According to r2SCAN+rVV10, the CaSe(100) [Fm-3m]/InN(11-20) [P63mc] interface has a separation work of 1.82 J/m2, a shortest distance across the interface of 2.34 Å and an interface dipole barrier of -1.04 eV.
At the r2SCAN+rVV10 level, the BaSb2O6(11-20) [P-31m]/Cu2ZnSiTe4(001) [I-42m] interface shows a separation work of 0.52 J/m2, a shortest distance across the interface of 1.92 Å and an interface dipole barrier of -0.04 eV.
At the r2SCAN+rVV10 level, the MoO2(001) [P42/mnm]/ScTaO4(010) [P2/c] interface (remark: this method failed a lab check: work of separation) shows a separation work of 2.75 J/m2.
According to r2SCAN+rVV10, I-42m Cu2CdGeSe4(001) on I-4 InPS4(100) has a separation work of 0.23 J/m2, a shortest distance across the interface of 2.24 Å and an interface dipole barrier of 0.36 eV.
As measured, Cu on C (graphite) has a work of adhesion of 0.315 J/m² (liquid metal, contact angle). At the r2SCAN+rVV10 level, the interface between Cu(001) and C(0001) (graphite structure) (remark: this method failed its lab check) shows an ideal work of separation (W_sep) of 0.46 J/m2, a work of adhesion (capped at twice the metal surface energy) of 0.46 J/m2 and a contact angle θ of 141 °.
At the r2SCAN+rVV10 level, Im-3m W(110) on R-3m RbTmO2(0001) (remark: this method failed a lab check: work of separation) shows a separation work of 0.49 J/m2.
At the r2SCAN+rVV10 level, the La2SiO5(100) [P21/c]/AlF3(11-20) [R-3c] interface shows a separation work of 1.01 J/m2, a shortest distance across the interface of 1.77 Å and an interface dipole barrier of -2.95 eV.
According to r2SCAN+rVV10, the Co2MnSn(111) [Fm-3m]/GaSe(0001) [P63/mmc] interface (remark: this method failed a lab check: work of separation) has a separation work of 0.905 J/m2.
According to r2SCAN+rVV10, the Xe(100) [Fm-3m]/Cu2CdGeTe4(001) [I-42m] interface has a separation work of 0.189 J/m2, a shortest distance across the interface of 3.83 Å and an interface dipole barrier of -0.237 eV.
According to r2SCAN+rVV10, the Y4C5(010) [Pbam]/TiRu(111) [Pm-3m] interface has a separation work of 3.86 J/m2, a shortest distance across the interface of 1.93 Å and a ΔΦ (Y4C5 relative to TiRu) of -1.31 eV.
According to r2SCAN+rVV10, P21/c Ca3WO6(10-1) on P-43m Cu3TaTe4(110) has a separation work of 0.967 J/m2, a shortest distance across the interface of 2.05 Å and an interface dipole barrier of 0.301 eV.
According to r2SCAN+rVV10, the TlBiS2(0001) [R-3m]/HfO2(101) [P42/nmc] interface has a separation work of 0.26 J/m2, a shortest distance across the interface of 2.71 Å and an interface dipole barrier of -0.41 eV.
At the r2SCAN+rVV10 level, the RuB2(110) [Pmmn]/YSi2(103) [I41/amd] interface shows a separation work of 2.41 J/m2, a shortest distance across the interface of 2.02 Å and a ΔΦ (RuB2 relative to YSi2) of 0.998 eV.
According to r2SCAN+rVV10, the GeO2(110) [P42/mnm]/AlAs(110) [F-43m] interface has a separation work of 0.88 J/m2, a shortest distance across the interface of 1.81 Å and an interface dipole barrier of 1.74 eV.
According to r2SCAN+rVV10, P212121 GeF2(101) on R-3 MnTiO3(0001) has a separation work of 0.89 J/m2, a shortest distance across the interface of 1.96 Å and an interface dipole barrier of 1.25 eV.
According to r2SCAN+rVV10, the Ti3B4(001) [Immm]/Mo3Ga(100) [Pm-3n] interface has a separation work of 4.03 J/m2, a shortest distance across the interface of 2.35 Å and a ΔΦ (Ti3B4 relative to Mo3Ga) of 0.00 eV.
At the r2SCAN+rVV10 level, Fm-3m Rb2O(110) on Fm-3m CaF2(110) shows a separation work of 0.86 J/m2, a shortest distance across the interface of 2.15 Å and an interface dipole barrier of -0.62 eV.
According to r2SCAN+rVV10, the interface between In(101) and Mg-terminated MgB2(0001) (aluminium diboride type) has an ideal work of separation (W_sep) of 1.63 J/m2, a work of adhesion (capped at twice the metal surface energy) of 1.03 J/m2, a contact angle θ of 0 ° and an interfacial spacing d of 2.64 Å.
According to r2SCAN+rVV10, the ZnTiO3(0001) [R-3]/WSe2(0001) [P63/mmc] interface has a separation work of 0.477 J/m2, a shortest distance across the interface of 2.86 Å and an interface dipole barrier of 0.567 eV.
At the r2SCAN+rVV10 level, the interface between TiN(001) and Nb-terminated NbB2(0001) (aluminium diboride type) (remark: this method failed its lab check) shows an ideal work of separation (W_sep) of 3.08 J/m2, a work of adhesion (capped at twice the metal surface energy) of 3.08 J/m2 and a contact angle θ of 43 °.
According to r2SCAN+rVV10, the HfIr3(110) [Pm-3m]/CoSi2(110) [Fm-3m] interface has a separation work of 5.11 J/m2, a shortest distance across the interface of 2.35 Å and a ΔΦ (HfIr3 relative to CoSi2) of -0.178 eV.
According to r2SCAN+rVV10, the TaAs2(20-1) [C2/m]/PtSb(10-10) [P63/mmc] interface has a separation work of 1.10 J/m2, a shortest distance across the interface of 2.56 Å and a ΔΦ (TaAs2 relative to PtSb) of 0.616 eV.
At the r2SCAN+rVV10 level, the Na(110) [Im-3m]/Co2Si(100) [Pnma] interface shows a separation work of 1.57 J/m2, a shortest distance across the interface of 2.87 Å and a ΔΦ (Na relative to Co2Si) of -1.49 eV.
At the r2SCAN+rVV10 level, the K2Pt(110) [Fm-3m]/Al2O3(01-12) [R-3c] interface, lattice match 3 shows a separation work of 0.716 J/m2, a shortest distance across the interface of 2.54 Å and an interface dipole barrier of -1.60 eV.
According to r2SCAN+rVV10, the Ti2AlN(0001) [P63/mmc]/TaB2(10-11) [P6/mmm] interface has a separation work of 4.89 J/m2, a shortest distance across the interface of 2.24 Å and a ΔΦ (Ti2AlN relative to TaB2) of 0.363 eV.
At the r2SCAN+rVV10 level, the SiGe(110) [F-43m]/SrMg2Sb2(0001) [P-3m1] interface shows a separation work of 0.92 J/m2, a shortest distance across the interface of 2.52 Å and an interface dipole barrier of 1.40 eV.
At the r2SCAN+rVV10 level, the interface between Al(111) and ZrSi2(001) (C49 type) shows an ideal work of separation (W_sep) of 2.08 J/m2, a work of adhesion (capped at twice the metal surface energy) of 2.06 J/m2, a contact angle θ of 0 ° and an interfacial spacing d of 2.00 Å.
At the r2SCAN+rVV10 level, the Ag(111) [Fm-3m]/IrF3(0001) [R-3c] interface (remark: this method failed a lab check: work of separation) shows a separation work of 1.56 J/m2.
According to r2SCAN+rVV10, the SrS2(001) [I4/mcm]/SrCuAs(10-10) [P63/mmc] interface, lattice match 2 has a separation work of 1.43 J/m2, a shortest distance across the interface of 2.30 Å and an interface dipole barrier of 0.685 eV.
At the r2SCAN+rVV10 level, the CsF(100) [Fm-3m]/Sr3Sn2O7(100) [Cmcm] interface shows a separation work of 0.91 J/m2, a shortest distance across the interface of 2.51 Å and an interface dipole barrier of -1.33 eV.
According to r2SCAN+rVV10, the AgInTe2(110) [I-42d]/C(100) [Fd-3m] interface has a separation work of 1.77 J/m2, a shortest distance across the interface of 2.12 Å and an interface dipole barrier of -1.37 eV.
At the r2SCAN+rVV10 level, the As2Te3(100) [C2/m]/CaSe(100) [Fm-3m] interface shows a separation work of 0.282 J/m2, a shortest distance across the interface of 3.15 Å and an interface dipole barrier of 0.231 eV.